Computed values

Ba$_2$SnAs$_2$ [P2$_1$/c]
functional: r2SCAN+rVV10
bulk modulus B: 36 GPa

V$_4$Pt$_2$CN [P-3m1]
functional: r²SCAN
reflectivity at 450 nm: 58 %
reflectivity at 550 nm: 66 %
reflectivity at 633 nm: 67 %
reflectivity at 650 nm: 65 %

Nd$_3$CuSnS$_7$ [P6$_3$]
functional: r²SCAN
NLO coefficient d$_{powder}$: 3.11 pm/V
maximum SHG coefficient d for parallel pump and harmonic polarizations: 4.54 pm/V
Miller's ratio: 0.014 pm/V

Zn$_2$(BO$_3$)(OH) [P2$_1$], (001) surface plane, top layer H, then O
functional: r²SCAN
surface formation energy: 0.56 J m-2

W$_3$MoSe$_4$S$_4$ [P3m1], 300 K
functional: r2SCAN+rVV10
wavenumber below which modes carry 50% of the heat in a polycrystal with 100 nm grains: 100 cm^-1
wavenumber below which modes carry 90% of the heat in a polycrystal with 100 nm grains: 144 cm^-1

P63/mmc Ti2AlN(0001) on Pbcm CaNb2O4(010)
functional: r2SCAN+rVV10
shortest interatomic distance across the interface: 3.54 Å
interface dipole barrier: 2.58 eV

Sr$_2$ZnTeO$_6$ [C2/m], negative charge carriers (e⁻)
functional: HSE06 with spin–orbit coupling
maximum power factor divided by relaxation time at 300 K: 2.4 ×10¹⁰ W/(m K² s)
maximum power factor divided by relaxation time at 600 K: 6.8 ×10¹⁰ W/(m K² s)
maximum power factor divided by relaxation time at 900 K: 12 ×10¹⁰ W/(m K² s)

KCdSb [P4/nmm], Sb vacancy
functional: HSE
remark: further charges may be stable
trap level E$_t$ − E$_v$ (1+/0): 0.36 eV
trap depth E$_c$ − E$_t$ (1+/0): 0.01 eV

pyrochlore Tm$_2$Ti$_2$O$_7$, Ti$_{Tm}$ center, Δμ at the growth limit of lowest defect ΔH$_f$
functional: r2SCAN with HSE06 band edges
remark: further charges may be stable
E$_{form}$ (E$_F$ at midgap): -0.15 eV

Ba$_2$InBiO [P2$_1$/m]
functional: r2SCAN+rVV10
average on-site IFC (Ba): 68 N/m
average on-site IFC (In): 100 N/m
average on-site IFC (Bi): 67 N/m
average on-site IFC (O): 91 N/m

CaGdAl4 [F-43m], (111) surface
functional: r²SCAN
surface formation energy: 1.08 J m-2

BaSiF6 [R-3m], electrons
functional: r2SCAN with spin–orbit coupling
thermopower S with 1e+18 carriers/cm³ at 300 K: -405 μV K⁻¹
thermopower S with 1e+19 carriers/cm³ at 300 K: -214 μV K⁻¹
thermopower S with 1e+20 carriers/cm³ at 300 K: -68 μV K⁻¹

BaZn2(PO4)2 [P21/c], interstitial Zn, in the growth that favours it most
functional: r2SCAN with HSE06 band edges
remark: further charges may be stable
defect formation energy ΔH$_D$,q (q = +2, E$_F$ = E$_V$): -4.71 eV
defect formation energy ΔH$_D$,q (q = +1, E$_F$ = E$_V$): -1.20 eV
defect formation energy ΔH$_D$,q (q = 0, E$_F$ = E$_V$): 2.12 eV

ordered Hf$_{0.5}$Zr$_{0.5}$Se [Pmmn], start: HSE06
functional: G0W0 from HSE06 with spin-orbit coupling
G0W0 class margin: 0.58 eV
E$_{inv}$ (G0W0, negative for inverted bands): -0.58 eV
lasting inversion energy from one-shot GW: -0.58 eV

hexagonal Y$_2$O$_2$S
functional: r²SCAN
energy above hull (E$_{hull}$): 0.0 meV/atom
energy of cohesion: 6.89 eV per atom
crystallographic density D$_x$: 4.89 g/cm³
measured: density = 4.9 g/cm³ (hexagonal)

GaAlV$_4$O$_8$ [I-4m2]
functional: r2SCAN+U
modulus of elasticity in shear: 87 GPa
Young's modulus E: 229 GPa

Ti$_8$ON$_7$ [Fm-3m]
functional: r²SCAN
modulus of elasticity in shear: 186.1 GPa
Young's modulus E: 458 GPa

LaOS [Cmce]
functional: r²SCAN
electron Fröhlich parameter α$_e$: 2.28
electron-polaron binding energy E$_b$: 108 meV
polaron-renormalized electron effective mass: 1.4 m₀
Frohlich coupling strength for holes: 2.37
hole polaron stabilization energy: 113 meV
average longitudinal optical (LO) phonon energy: 46 meV

Co$_2$Ag$_3$ [R-3m]
functional: r²SCAN
lowest optical-branch frequency at the BZ center (negative for an imaginary mode): 42.76 cm^-1

Ca8Mo7O28(BO3) [P1]
functional: r2SCAN+U
formation energy: -2.64 eV per atom

NbSbF$_{10}$ [P-1], valence-band holes
functional: r2SCAN with spin–orbit coupling
remark: The holes are so heavy that they may hop rather than move in bands, which the calculation assumes
thermopower S with 1e+18 carriers/cm³ at 900 K: 894 μV K⁻¹
thermopower S with 1e+19 carriers/cm³ at 900 K: 696 μV K⁻¹
thermopower S with 1e+20 carriers/cm³ at 900 K: 498 μV K⁻¹
thermopower S with 1e+21 carriers/cm³ at 900 K: 301 μV K⁻¹

amorphous Ti–O (33.3 at.% Ti and 66.7 at.% O), Os$_{Ti}$ center, avg. over sites
functional: HSE
remark: this method missed its lab check; a learned potential made the glass
vertical trap level above the valence band edge for q = -2 → -1: 2.68 eV
unrelaxed charge transition level, energy below E$_{CBM}$, -2 → -1 in the -2 geometry: 1.56 eV

Sc3Mg2Ni3 [P63/mcm]
functional: r²SCAN
closest Sc–Ni contact distance: 2.65 Å
first-neighbor distance r(Mg–Mg): 2.69 Å

Zn(NO$_3$)$_2$·2H$_2$O [P2$_1$/c], (001) surface plane, top layer 2 O, then N
functional: r2SCAN+rVV10
shift of the outer O atoms toward the vacuum, relative to the slab midplane: -0.02 Å